Within r2SCAN+rVV10, MgRb₂Se₂ [Ibam] is found to have an energy above the convex hull of 0.0 meV per atom, an E_coh of 3.24 eV per atom and a volumetric mass density of 3.54 g cm⁻³.
magnesium telluride (MgTe) [P4₂/mnm] (-0.5% uniaxial strain along [100]) was studied in HSE06 hybrid DFT, where its c-axis lattice parameter equals 4.628 Å, its volumetric mass density equals 3.589 g cm⁻³, its mean nearest-neighbor separation equals 2.779 Å, its shortest Mg–neighbor distance in the first coordination shell equals 2.779 Å, its longest Mg–X distance (X = first-shell neighbor) equals 2.814 Å and its mean transverse strain ε_trans equals 0.211 %. Experimentally, unstrained MgTe (wurtzite, P63mc) has a density of 3.86 g/cm³ (calculated (X-ray) density).
Within HSE06 hybrid DFT, a N_O center in rhombohedral lanthanum oxyfluoride [R3̄m] is found to have a (3+/2+) charge transition level above the VBM of 1.21 eV, a (3+/2+) charge transition level below the CBM of 4.64 eV, an acceptor ionization energy (0/-) of 2.17 eV and a (0/-) charge transition level below the CBM of 3.68 eV.
A V_Se center in B4 magnesium selenide was studied in r2SCAN+rVV10 with HSE06 band edges (remark: further charges may be stable), where its ZPL energy for hole capture by the 0 charge state equals 1.99 eV and its average phonon energy for hole capture in charge state 0 equals 25 meV.
Within r2SCAN+U+rVV10, SnMn₂K₃Cl₉ [P3̄m1] is found to have a splitting between the top valence band and the next same-spin band of 1.08 eV.
SnLa₄AsS₂ [P2/m] was studied in r2SCAN+rVV10, where its average Bader volume of La equals 23.5 Å3, its average Bader volume of Sn equals 40.7 Å3, its average Bader volume of As equals 35.5 Å3 and its average Bader volume of S equals 30.4 Å3.
Within r2SCAN+U, VBa₃O₅ [P4/ncc] is found to have an energy above the convex hull of 0.0 meV per atom and a volumetric mass density of 5.69 g cm⁻³.
GaSc₄PSe₂ [P2/m] was studied in r2SCAN meta-GGA, where its n(P 3p) per atom summed over filled states equals 4.1, its P 3p-band center vs. E_F (occupied states) equals -3.19 eV, its n(Se 4p) per atom summed over filled states equals 4.8 and its Se 4p-band center vs. E_F (occupied states) equals -4.44 eV.
Sr₂LiGe₃ [Fmmm] was studied in r2SCAN + SOC (remark: The undoped crystal's own electrons and holes change the coefficient by 10 μV/K or more up to 10²⁰ per cm³ at 300 K, up to 10²¹ at 600 K and up to 10²¹ at 900 K, and the second set's often at heavier doping and lower temperature too. Those values, of which some even have their sign reversed, hang on the overlap, and on giving electrons and holes the same relaxation time. r2SCAN can close a real gap. HSE06 gives these bands no gap), where its thermopower S (undoped, a direction, 300 K) equals 2 μV/K, its thermopower S (undoped, a direction, 600 K) equals -9 μV/K, its thermopower S (undoped, a direction, 900 K) equals -21 μV/K, its intrinsic b-axis thermopower at room temperature equals 13 μV/K, its intrinsic b-axis thermopower at 600 K equals 30 μV/K and its intrinsic b-axis thermopower at 900 K equals 40 μV/K.
Within r2SCAN+rVV10, Pm-3m TbHg(111) on R-3m Sr3P2O8(0001) is found to have a shortest interfacial contact distance of 2.64 Å and an interfacial dipole shift of 3.13 eV.
A random alloy of AlSb0.364P0.636 [F-43m] was studied in r2SCAN+rVV10, where its mixing enthalpy equals 54.4 meV per atom, its interaction parameter of mixing Ω_mix equals 0.470 eV per shared site, its volumetric mass density equals 3.25 g cm⁻³ and its V/V_Vegard − 1 equals -0.5 %.
Within r2SCAN meta-GGA, Y2ScAg [P4mm] is found to have a net magnetic moment μ of 0.00 μB per atom.
Be on C's site next to interstitial C in C [Fd-3m] was studied in HSE06 hybrid DFT (remark: Be_C–C_i(0) has rearranged away from the named sites), where its total spin moment for q = 0 equals 0 μ_B.
Within r2SCAN meta-GGA, Al4Sb3As [P-43m] is found to have an average static dielectric constant of 11.3, a mean polar optical phonon energy of 43 meV and a mean phonon energy of 26 meV.
The (011) surface of Cs3BaInSn3 [C2/c] was studied in r2SCAN meta-GGA, where its E_surf equals 0.19 J/m^2.
Within HSE06 hybrid DFT, AgPd₄(010) surface [Immm] (7.8 Å film) is found to have a near-Fermi-level density of states (DOS, window half-width ≈ 0.2 eV) of 0.862 states/eV per atom.
C10H14O3Se [P-1] was studied in r2SCAN+rVV10, where its cell volume per atom equals 8.8 Å³/atom.
NbSb₃P₆O₂₄ [R3] was studied in r2SCAN meta-GGA, where its electronic contribution to the dielectric constant equals 3.20, its ionic dielectric constant equals 7.00, its real part of the refractive index equals 1.79, its birefringence Δn equals 0.026, its R (below E_g) equals 0.080 and its electronic part of the polarisability (α_el) equals 47.6 Å³ per formula unit.
KMo3Se3 [P63/m] was studied in r2SCAN meta-GGA, where its avg. Bader charge (K) equals 0.84 e, its avg. Bader charge (Mo) equals 0.65 e and its avg. Bader charge (Se) equals -0.92 e.
Within r2SCAN meta-GGA, GaAgSiS₄ [I4̄] (at 300 K) is found to have a lattice thermal conductivity of 2.8 W m-1 K-1, an isotopically pure κ_ph of 2.8 W m-1 K-1, a phonon thermal conductivity for a grain size of 100 nm of 1.6 W m-1 K-1, a phonon thermal diffusivity D_ph of 1.7 mm²/s, a volumetric specific heat at constant volume of 1.62 MJ/(m³ K) and a heat-capacity-weighted mean anharmonic linewidth relative to frequency (%) of 2.4.
The 193Ir Mössbauer parameters of In₃IrZr₁₂ [P4/mmm] was studied in r2SCAN meta-GGA, where its isomer shift at Ir nuclei with respect to a metallic Ir absorber equals 1.47 mm/s.
Within HSE06 hybrid DFT, TiSi₄C₅ [P3m1] is found to have a CBM effective mass of 1.05 m_0.
Within r2SCAN meta-GGA, Mg3Au4Ge [R-3m] is found to have an avg. Bader charge (Mg) of 1.63 e, an avg. Bader charge (Au) of -1.27 e and an avg. Bader charge (Ge) of 0.17 e.
Within DFT-LDA, a Pd_Pt center in PtRu₄ [P6₃/mmc] (25% Pd) is found to have a near-Fermi-level density of states (DOS, window half-width ≈ 0.4 eV) of 0.909 states/eV per atom.